* MgGeAs2 [I-42d], (102) surface: r2SCAN E_surf 0.69 J m-2
* CGaNb₃ [Cmcm], (010) surface, top layer Ga, then 2 Nb: r2SCAN E_surf 2.45 J m-2
* CaIn₂Ir [Cmcm], (010) surface, film 10.4 angstroms in thickness: PBEsol E_surf 0.80 J m-2
* Bi₃O₇Sn [C222₁], (110) surface: r2SCAN+rVV10 E_surf 0.66 J m-2
* Ga₁₀La₂Ni [I4/mmm], (101) surface, top layer Ga, then Ga, Ga, Ga and La: r2SCAN E_surf 0.97 J m-2
* AgGaHfS₄ [Imma], (100) surface: r2SCAN+rVV10 E_surf 0.46 J m-2
* LaCu3O4 [Pm-3n], (211) surface: r2SCAN E_surf 0.75 J m-2
* AsCd₃Te₂ [Cmc2₁], (001) surface: r2SCAN+rVV10 E_surf 0.24 J m-2
* CrMnPt₆ [P4/mmm], (001) surface: r2SCAN E_surf 2.09 J m-2
* BDy₂Rh₆ [Fm3̄m], (331) surface: r2SCAN E_surf 2.26 J m-2
* La2SnSe [I41/amd], (100) surface: r2SCAN+rVV10 E_surf 0.72 J m-2
* NiTaV [Amm2], (013) surface, nonmagnetic calculation: r2SCAN E_surf 2.86 J m-2
* Ag8In7RhTe8Se8 [C2], (100) surface: r2SCAN+rVV10 E_surf 0.44 J m-2
* Al₂CoNi₂ [I4/mmm], (001) surface, film 14.4 angstroms in thickness: PBEsol E_surf 2.55 J m-2
* antifluorite K2O [Fm-3m], (111) surface: r2SCAN+rVV10 E_surf 0.32 J m-2
* K₄O₅Pb [P1̄], (101̄) surface: r2SCAN E_surf 0.33 J m-2
* Al₃Ni₂Ru₃Ti₂ [C2/m], (100) surface, film 11.9 angstroms in thickness: PBEsol E_surf 2.47 J m-2
* AlSi₃Ti₂ [Amm2], (115) surface: r2SCAN E_surf 1.79 J m-2
* RbKSiO3 [Ama2], (013) surface: r2SCAN E_surf 0.39 J m-2
* Mo₃V₄W₄ [C2/m], (311) surface, top layer Mo3V4W4, then Mo3V4W4: r2SCAN E_surf 3.18 J m-2
* Ni₅Sc₄Zr [P4/mmm], (110) surface, film 8.8 angstroms in thickness: HSE06 (remark: doubtful: it includes the strain energy of another functional's geometry) E_surf 1.29 J m-2
* GaNTi₃ [P4/mbm], (100) surface, film 5.7 angstroms in thickness: PBEsol E_surf 2.38 J m-2
* Fe2TiO5 [Cmcm], (100) surface, ending in half a plane of Fe2TiO5 over Fe2TiO5: r2SCAN+U E_surf 1.04 J m-2
* CCo₃Ni₃ [P3̄m1], (0001) surface: PBEsol E_surf 0.31 J m-2